Computed values

At the r2SCAN level, Ag3CdF7 (Cm) shows a calculated insulating-spin bandgap of 2.54 eV.
According to MACE-MPA-0 (machine-learned potential), orthorhombic SrCaHf$_2$O$_6$ (Imm2, no. 44) has a min. optical phonon freq. at Γ (imag. as negative) of 47.80 cm-1.
At the BLYP+D3 level, a neutral Al vacancy (next to 1 N) in Al5NP4 (I-4) (30-atom cell) shows a net spin magnetisation per cell of 1 Bohr magnetons and a highest spin moment of any atom of 0.369 Bohr magnetons.
At the r2SCAN level, rhombohedral Sc$_4$ZnAl$_3$ (R$\bar{3}$m, no. 166) shows a spectral width of the hyperbolic regime of 0.00 eV and an average interband ε₂ between 800 and 2500 nm of 16.
At the PBEsol level, monoclinic CdHg$_7$Te$_8$ (C2/m, no. 12) (at 0.5 GPa) shows a unit-cell edge length a of 27.77 angstrom, a lattice parameter b of 4.236 angstrom, a c lattice constant of 7.353 angstrom, a crystallographic density D$_x$ of 9.781 g/cm^3, a mean nearest-neighbour (NN) spacing of 2.987 angstrom and a shortest Hg–X distance (X in the first shell) of 2.989 angstrom.
At the r2SCAN level, the (100) surface plane of tetragonal LiBeAs (P4/nmm, no. 129) (terminated by a half layer of LiBeAs over LiBeAs, from the bulk band edges) shows a valence band maximum below the vacuum level of 4.40 eV.
At the r2SCAN level, tetragonal HfZr$_2$Ni$_4$Bi$_2$Sb$_2$ (I$\bar{4}$2m, no. 121) shows an electron effective mass of 0.81 m₀.
At the r2SCAN level, cubic Ti$_3$Ge (Pm$\bar{3}$n, no. 223) shows a bulk modulus K of 128 GPa.
According to r2SCAN, monoclinic Sc$_3$Au$_4$Al$_2$ (C2/m, no. 12) has a principal EFG component V$_{zz}$ at the Al site of 3.83 ×10²¹ V/m², an asymmetry parameter of the electric field gradient at Al of 0.30, a magnitude of the Al quadrupole coupling constant of 13.6 MHz and a highest ν$_{NQR}$(Al) of 4.01 MHz.
According to r2SCAN+rVV10, monoclinic C$_4$H$_3$BrN$_2$O (P2$_1$/c, no. 14) has a n(N 2p) per atom summed over filled states of 3.5, a barycentre of the filled part of the N 2p band referenced to the valence band edge E$_v$ of -5.17 eV, a n(Br 4p) per atom summed over filled states of 5.0 and a barycentre of the filled part of the Br 4p band referenced to the valence band edge E$_v$ of -2.60 eV.
At the HSE06 level, an O self-interstitial ($\mathrm{O_{i}}$) in HfZrO$_4$ (hafnium zirconate) (Pc, no. 7) (an ordered alloy) (remark: the host may rearrange around O_i(+2)) shows a metastable (2+/1+) charge transition level above the VBM of 1.08 eV and a metastable (2+/1+) charge transition level below the CBM of 4.50 eV.
At the r2SCAN+rVV10 level, triclinic In$_2$SiS$_3$ (P$\bar{1}$, no. 2) shows an electron effective mass of 0.46 m₀.
At the r2SCAN level, cubic K$_4$CuMg$_3$F$_{12}$ (Im$\bar{3}$m, no. 229) shows a shortest Mg–F distance of 1.98 angstrom, a shortest Cu–F distance of 2.02 angstrom and a shortest K–F distance of 2.83 angstrom.
At the r2SCAN+rVV10 level, pyrite-type MgTe2 (Pa-3) shows an elastic modulus c$_{11}$ of 77.2 GPa, an elastic modulus c$_{12}$ of 26.8 GPa and an elastic modulus c$_{44}$ of 27.3 GPa.
At the HSE06 + SOC level, free holes in tetragonal MgSnN$_2$ (magnesium tin nitride) (I$\bar{4}$2d, no. 122) shows a highest power factor normalised by the relaxation time at 300 K of 26 ×10¹⁰ W/(m K² s), a highest power factor normalised by the relaxation time at 600 K of 64 ×10¹⁰ W/(m K² s) and a highest power factor normalised by the relaxation time at 900 K of 93 ×10¹⁰ W/(m K² s).
According to r2SCAN, hexagonal LaNi$_2$Al (P6$_3$/mmc, no. 194) has a N_5d(E$_F$) of La in states/(eV·La atom) of 0.74, a N_4f(E$_F$) of La in states/(eV·La atom) of 0.094, a N_3d(E$_F$) of Ni in states/(eV·Ni atom) of 0.47 and a N_3p(E$_F$) of Al in states/(eV·Al atom) of 0.59.